Simulation summary

r2SCAN meta-GGA predicts that LiBaInAs2 (space group I-4m2) has a net moment of 0.00 μB/formula unit.

r2SCAN meta-GGA predicts that YNiAlSi (space group Cmcm, #63) has a net moment of 0.00 μB/formula unit.

LAK predicts that USi3 (space group Pm-3m, #221) (remark: in its own antiferromagnetic order) has a net moment of 0.00 μB/formula unit.

r2SCAN meta-GGA predicts that AuCd (space group P-3, #147) has a net moment of 0.00 μB/formula unit.

r2SCAN meta-GGA gives Sn(CO3)2 (space group P21/c, #14) a net moment of 0.00 μB/formula unit.

r2SCAN meta-GGA predicts that Al2Mo3N6 (space group P6322, #182) has a net moment of 0.00 μB/formula unit.

r2SCAN meta-GGA gives TaZn (space group Imma, #74) a net moment of 0.00 μB/formula unit.

BEEF-vdW gives Sm3AlS6 (space group Cmc21, #36) (remark: 4f moments left out) a net moment of 0.00 μB/formula unit.

GGA-PBE predicts that Cs2TlMnF6 (space group Fm-3m, #225) has a net moment of 4.0 μB/formula unit.

r2SCAN meta-GGA gives calcite-type BaCO3 a net moment of 0.00 μB/formula unit.

vdW-DF-C09 predicts that Fe7Co (space group Pmmm, #47) (remark: doubtful) has a net moment of 2.78 μB/formula unit.

r2SCAN meta-GGA gives Fe2C (space group I4/mcm, #140) (remark: another spin order may be lower) a net moment of 4.44 μB/formula unit.

DFT-LDA gives MnFe3PdNi (space group Pm, #6) (remark: another spin order may be lower) a net moment of 8.42 μB/formula unit.

r2SCAN meta-GGA predicts that CsAgF3 (space group I4/mcm, #140) has a net moment of 0.00 μB/formula unit.

PBE+U gives Li3SbNi2O6 (space group C2/m) (remark: other calculations of this phase find no net moment) a net moment of 4.00 μB/formula unit.

r²SCAN+rVV10 gives Cs2AgNbSe4 (space group I-4) a net moment of 0.00 μB/formula unit.